V5MoAl2 (P-4m2) was studied in DFT-r2SCAN, where its bare intraband plasma frequency ħω_p equals 2.88 eV, its lowest principal unscreened plasma frequency equals 2.66 eV, its lowest plasmon excitation energy equals 19.26 eV, its localized surface plasmon resonance quality factor −ε1/ε2 at 633 nm equals 0.08, its solar-weighted absorptance of an optically thick sample equals 37 % and its visible light transmittance of a 10 nm film equals 16 %.
Within DFT-r2SCAN, Sr2PdCu4Ge3 (P-4m2) is found to have a bare intraband plasma frequency ħω_p of 4.52 eV, a lowest principal unscreened plasma frequency of 2.37 eV, a lowest plasmon excitation energy of 13.55 eV, a localized surface plasmon resonance quality factor −ε1/ε2 at 633 nm of 0.46, a solar-weighted absorptance of an optically thick sample of 38 % and a visible light transmittance of a 10 nm film of 36 %.
Within DFT-r2SCAN, HfTa4Nb3 (P4/mmm) is found to have a bare intraband plasma frequency ħω_p of 7.29 eV, a lowest principal unscreened plasma frequency of 6.85 eV, a lowest plasmon excitation energy of 13.56 eV, a localized surface plasmon resonance quality factor −ε1/ε2 at 633 nm of 0.64, a solar-weighted absorptance of an optically thick sample of 32 % and a visible light transmittance of a 10 nm film of 39 %.
Ca3Rh2Zn (R-3c) was studied in DFT-r2SCAN, where its bare intraband plasma frequency ħω_p equals 3.85 eV, its lowest principal unscreened plasma frequency equals 2.50 eV, its lowest plasmon excitation energy equals 9.17 eV, its localized surface plasmon resonance quality factor −ε1/ε2 at 633 nm equals 0.20 and its solar-weighted absorptance of an optically thick sample equals 48 %.
Within DFT-r2SCAN, Y2Rh2Cu (C2/c) is found to have a bare intraband plasma frequency ħω_p of 3.36 eV, a lowest principal unscreened plasma frequency of 3.10 eV, a lowest plasmon excitation energy of 11.59 eV, a solar-weighted absorptance of an optically thick sample of 44 %, a visible light transmittance of a 10 nm film of 23 % and a hyperbolic bandwidth of 0.00 eV.
URu3B2 (P6/mmm) was studied in DFT-r2SCAN, where its bare intraband plasma frequency ħω_p equals 3.35 eV, its lowest principal unscreened plasma frequency equals 3.00 eV, its lowest plasmon excitation energy equals 15.97 eV, its solar-weighted absorptance of an optically thick sample equals 42 %, its visible light transmittance of a 10 nm film equals 16 % and its hyperbolic bandwidth equals 0.00 eV.
Au3AlSn2 (Pm) was studied in DFT-r2SCAN, where its bare intraband plasma frequency ħω_p equals 7.11 eV, its lowest principal unscreened plasma frequency equals 5.99 eV, its lowest plasmon excitation energy equals 12.20 eV, its localized surface plasmon resonance quality factor −ε1/ε2 at 633 nm equals 1.0, its solar-weighted absorptance of an optically thick sample equals 20 % and its visible light transmittance of a 10 nm film equals 17 %.
Within r²SCAN+rVV10, Cs2CaYbP2 (P-4m2) is found to have a bare intraband plasma frequency ħω_p of 0.68 eV, a lowest principal unscreened plasma frequency of 0.49 eV, a lowest plasmon excitation energy of 6.68 eV, an interband transition threshold of 0.66 eV, a solar-weighted absorptance of an optically thick sample of 78 % and a visible light transmittance of a 10 nm film of 81 %.
Y4PNSe2 (P2/m) was studied in DFT-r2SCAN, where its bare intraband plasma frequency ħω_p equals 3.48 eV, its lowest principal unscreened plasma frequency equals 2.77 eV, its lowest plasmon excitation energy equals 16.60 eV, its solar-weighted absorptance of an optically thick sample equals 62 %, its visible light transmittance of a 10 nm film equals 71 % and its hyperbolic bandwidth equals 0.00 eV.
Within DFT-r2SCAN, VCr2B2 (P4/mbm) is found to have a bare intraband plasma frequency ħω_p of 4.26 eV, a lowest principal unscreened plasma frequency of 4.13 eV, a solar-weighted absorptance of an optically thick sample of 42 %, a visible light transmittance of a 10 nm film of 18 %, a hyperbolic bandwidth of 0.00 eV and an average interband dielectric loss factor ε″ over the 800–2500 nm band of 38.
Hf6NiSi2 (P-62m) was studied in DFT-r2SCAN, where its bare intraband plasma frequency ħω_p equals 3.69 eV, its lowest principal unscreened plasma frequency equals 2.16 eV, its lowest plasmon excitation energy equals 18.48 eV, its localized surface plasmon resonance quality factor −ε1/ε2 at 633 nm equals 0.03, its solar-weighted absorptance of an optically thick sample equals 44 % and its visible light transmittance of a 10 nm film equals 24 %.
Within DFT-r2SCAN, Pd3Cu2Ag (P4/mmm) is found to have a bare intraband plasma frequency ħω_p of 6.39 eV, a lowest principal unscreened plasma frequency of 5.77 eV, a localized surface plasmon resonance quality factor −ε1/ε2 at 633 nm of 0.45, a solar-weighted absorptance of an optically thick sample of 34 %, a visible light transmittance of a 10 nm film of 29 % and a hyperbolic bandwidth of 0.00 eV.
YPb2 (Cmcm) was studied in DFT-r2SCAN, where its bare intraband plasma frequency ħω_p equals 5.28 eV, its lowest principal unscreened plasma frequency equals 4.40 eV, its lowest plasmon excitation energy equals 13.50 eV, its localized surface plasmon resonance quality factor −ε1/ε2 at 633 nm equals 0.40, its solar-weighted absorptance of an optically thick sample equals 34 % and its visible light transmittance of a 10 nm film equals 25 %.
La2Ge3Si (Fmmm) was studied in DFT-r2SCAN, where its bare intraband plasma frequency ħω_p equals 4.48 eV, its lowest principal unscreened plasma frequency equals 3.00 eV, its lowest plasmon excitation energy equals 13.60 eV, its localized surface plasmon resonance quality factor −ε1/ε2 at 633 nm equals 0.23, its solar-weighted absorptance of an optically thick sample equals 40 % and its visible light transmittance of a 10 nm film equals 28 %.
Within DFT-r2SCAN, Y2ZrZn6 (P6/mmm) is found to have a bare intraband plasma frequency ħω_p of 4.33 eV, a lowest principal unscreened plasma frequency of 3.53 eV, a lowest plasmon excitation energy of 14.01 eV, a localized surface plasmon resonance quality factor −ε1/ε2 at 633 nm of 0.41, a solar-weighted absorptance of an optically thick sample of 43 % and a visible light transmittance of a 10 nm film of 39 %.
Within DFT-r2SCAN, Ca2Mg3Zn (R-3m) is found to have a bare intraband plasma frequency ħω_p of 5.37 eV, a lowest principal unscreened plasma frequency of 5.26 eV, a lowest plasmon excitation energy of 10.45 eV, a localized surface plasmon resonance quality factor −ε1/ε2 at 633 nm of 2.7, a solar-weighted absorptance of an optically thick sample of 21 % and a visible light transmittance of a 10 nm film of 48 %.
ZrSeI (Pmmn) was studied in r²SCAN+rVV10, where its bare intraband plasma frequency ħω_p equals 3.60 eV, its lowest principal unscreened plasma frequency equals 0.42 eV, its lowest plasmon excitation energy equals 1.81 eV, its photon-energy span of the clear window above the plasmon equals 0.07 eV, its solar-weighted absorptance of an optically thick sample equals 62 % and its visible light transmittance of a 10 nm film equals 57 %.
CaScPdPt (F-43m) was studied in DFT-r2SCAN, where its bare intraband plasma frequency ħω_p equals 5.85 eV, its lowest plasmon excitation energy equals 10.97 eV, its localized surface plasmon resonance quality factor −ε1/ε2 at 633 nm equals 0.65, its solar-weighted absorptance of an optically thick sample equals 35 %, its visible light transmittance of a 10 nm film equals 41 % and its average interband dielectric loss factor ε″ over the 800–2500 nm band equals 25.
Within DFT-r2SCAN, Ca3ZnIn12 (P4/mmm) is found to have a bare intraband plasma frequency ħω_p of 5.96 eV, a lowest principal unscreened plasma frequency of 4.47 eV, a lowest plasmon excitation energy of 11.43 eV, a localized surface plasmon resonance quality factor −ε1/ε2 at 633 nm of 1.9, a solar-weighted absorptance of an optically thick sample of 15 % and a visible light transmittance of a 10 nm film of 20 %.
DyCuAl (P-62m) was studied in DFT-r2SCAN, where its bare intraband plasma frequency ħω_p equals 3.78 eV, its lowest principal unscreened plasma frequency equals 3.40 eV, its lowest plasmon excitation energy equals 14.44 eV, its localized surface plasmon resonance quality factor −ε1/ε2 at 633 nm equals 0.03, its solar-weighted absorptance of an optically thick sample equals 42 % and its visible light transmittance of a 10 nm film equals 24 %.
Within DFT-r2SCAN, La2Pt6P (C2/m) is found to have a bare intraband plasma frequency ħω_p of 3.36 eV, a lowest principal unscreened plasma frequency of 2.94 eV, a lowest plasmon excitation energy of 12.51 eV, a localized surface plasmon resonance quality factor −ε1/ε2 at 633 nm of 0.06, a solar-weighted absorptance of an optically thick sample of 44 % and a visible light transmittance of a 10 nm film of 25 %.
Within DFT-r2SCAN, ZrRhIrSn (F-43m) is found to have a bare intraband plasma frequency ħω_p of 1.62 eV, a lowest principal unscreened plasma frequency of 1.44 eV, a lowest plasmon excitation energy of 14.69 eV, a solar-weighted absorptance of an optically thick sample of 51 %, a visible light transmittance of a 10 nm film of 29 % and an average interband dielectric loss factor ε″ over the 800–2500 nm band of 37.
Ca3Mg3Ga8 (Immm) was studied in DFT-r2SCAN, where its bare intraband plasma frequency ħω_p equals 4.19 eV, its lowest principal unscreened plasma frequency equals 3.00 eV, its lowest plasmon excitation energy equals 13.11 eV, its solar-weighted absorptance of an optically thick sample equals 38 %, its visible light transmittance of a 10 nm film equals 15 % and its hyperbolic bandwidth equals 0.00 eV.
LaY5Ag6 (Cmmm) was studied in DFT-r2SCAN, where its bare intraband plasma frequency ħω_p equals 4.22 eV, its lowest principal unscreened plasma frequency equals 4.16 eV, its lowest plasmon excitation energy equals 11.31 eV, its localized surface plasmon resonance quality factor −ε1/ε2 at 633 nm equals 0.55, its solar-weighted absorptance of an optically thick sample equals 39 % and its visible light transmittance of a 10 nm film equals 51 %.